Crystal & Space group & Functional & Unit-cell volume (32 atoms) [Å³] \\
\hline
Co13Ga3 & Amm2 & DFT (r2SCAN) & 363.2 \\